Sc2TiRu2 [Cmmm, no. 65] by r2SCAN meta-GGA => mean Bader basin volume (Sc) 16.2 Å³, mean Bader basin volume (Ti) 9.3 Å³, mean Bader basin volume (Ru) 24.9 Å³
C4H3N3O4Zn [Pca2_1, no. 29] by r²SCAN+rVV10 => mean Bader basin volume (Zn) 10.3 Å³, mean Bader basin volume (C) 8.6 Å³, mean Bader basin volume (O) 16.3 Å³, mean Bader basin volume (N) 11.8 Å³, mean Bader basin volume (H) 5.9 Å³
indium monoselenide [C2/m, no. 12] by r²SCAN+rVV10 => mean Bader basin volume (In) 24.4 Å³, mean Bader basin volume (Se) 34.7 Å³
MnZr4Se8 [C2/m, no. 12] by r2SCAN meta-GGA => mean Bader basin volume (Mn) 12.3 Å³, mean Bader basin volume (Zr) 13.7 Å³, mean Bader basin volume (Se) 30.7 Å³
CaRu2P2 [I4/mmm, no. 139] by r2SCAN meta-GGA => mean Bader basin volume (Ca) 12.8 Å³, mean Bader basin volume (Ru) 17.0 Å³, mean Bader basin volume (P) 17.1 Å³
AlGeBr5 [Cc, no. 9] by r²SCAN+rVV10 => mean Bader basin volume (Al) 5.5 Å³, mean Bader basin volume (Ge) 21.2 Å³, mean Bader basin volume (Br) 39.8 Å³
NaBa3O2 [Cmcm] by r²SCAN+rVV10 => mean Bader basin volume (Na) 83.9 Å³, mean Bader basin volume (Ba) 43.1 Å³, mean Bader basin volume (O) 20.3 Å³
Y2AuAl [Amm2, no. 38] by r2SCAN meta-GGA => mean Bader basin volume (Y) 17.5 Å³, mean Bader basin volume (Au) 35.3 Å³, mean Bader basin volume (Al) 27.1 Å³
Rb2PuO4 [I4/mmm, no. 139] by r²SCAN+U => mean Bader basin volume (Rb) 25.8 Å³, mean Bader basin volume (Pu) 13.8 Å³, mean Bader basin volume (O) 15.8 Å³
LiPbYS3 [C2/m, no. 12] by r2SCAN meta-GGA => mean Bader basin volume (Li) 3.9 Å³, mean Bader basin volume (Pb) 24.3 Å³, mean Bader basin volume (Y) 14.3 Å³, mean Bader basin volume (S) 30.9 Å³
Hf2Ti3N4 [P-3m1, no. 164] by r2SCAN meta-GGA => mean Bader basin volume (Hf) 10.6 Å³, mean Bader basin volume (Ti) 11.7 Å³, mean Bader basin volume (N) 11.7 Å³
Nd2TeO6 [P2_12_12_1, no. 19] by r2SCAN meta-GGA => mean Bader basin volume (Nd) 16.8 Å³, mean Bader basin volume (Te) 8.5 Å³, mean Bader basin volume (O) 14.7 Å³
Ta3NbGe2C2 [P3m1] by r2SCAN meta-GGA => mean Bader basin volume (Ta) 12.9 Å³, mean Bader basin volume (Nb) 12.9 Å³, mean Bader basin volume (Ge) 19.4 Å³, mean Bader basin volume (C) 11.5 Å³
BaZrBr6 [C2/m] by r²SCAN+rVV10 => mean Bader basin volume (Ba) 29.3 Å³, mean Bader basin volume (Zr) 12.6 Å³, mean Bader basin volume (Br) 38.8 Å³
PdPtZnAl [F-43m] by r2SCAN meta-GGA => mean Bader basin volume (Pd) 17.9 Å³, mean Bader basin volume (Pt) 22.5 Å³, mean Bader basin volume (Zn) 10.4 Å³, mean Bader basin volume (Al) 5.7 Å³
V3P [I-4, no. 82] by r2SCAN meta-GGA => mean Bader basin volume (V) 11.2 Å³, mean Bader basin volume (P) 17.2 Å³
KNa3Zr2Se6 [C2/m, no. 12] by r²SCAN+rVV10 => mean Bader basin volume (K) 18.5 Å³, mean Bader basin volume (Na) 9.7 Å³, mean Bader basin volume (Zr) 13.8 Å³, mean Bader basin volume (Se) 37.1 Å³
LiCuF5 [C2/c, no. 15] by r2SCAN meta-GGA => mean Bader basin volume (Li) 3.2 Å³, mean Bader basin volume (Cu) 6.3 Å³, mean Bader basin volume (F) 15.2 Å³
Cs3La2TbSe6 [C2/m, no. 12] by r²SCAN+rVV10 => mean Bader basin volume (Cs) 38.5 Å³, mean Bader basin volume (La) 22.4 Å³, mean Bader basin volume (Tb) 17.5 Å³, mean Bader basin volume (Se) 39.4 Å³
Ba2Pd5Au5 [Pmmm, no. 47] by r2SCAN meta-GGA => mean Bader basin volume (Ba) 24.4 Å³, mean Bader basin volume (Pd) 19.3 Å³, mean Bader basin volume (Au) 20.7 Å³
Ag12InAl3 [P4/mmm] by r2SCAN meta-GGA => mean Bader basin volume (Ag) 18.2 Å³, mean Bader basin volume (In) 18.2 Å³, mean Bader basin volume (Al) 12.0 Å³
CsHgPdF5 [Imma, no. 74] by r2SCAN meta-GGA => mean Bader basin volume (Cs) 35.7 Å³, mean Bader basin volume (Hg) 18.5 Å³, mean Bader basin volume (Pd) 18.3 Å³, mean Bader basin volume (F) 15.0 Å³
ErSeI [Pmmn] by r²SCAN+rVV10 => mean Bader basin volume (Er) 15.7 Å³, mean Bader basin volume (Se) 36.0 Å³, mean Bader basin volume (I) 50.3 Å³
Ag5Al [P2/m] by r2SCAN meta-GGA => mean Bader basin volume (Ag) 17.8 Å³, mean Bader basin volume (Al) 12.2 Å³